| compound | symmetry | method | remark | top optical phonon [cm-1] |
|---|---|---|---|---|
| Mg6IrRh2 | P-3m1 | PET-OMAD-S (machine-learned potential) | without LO-TO splitting | 337 |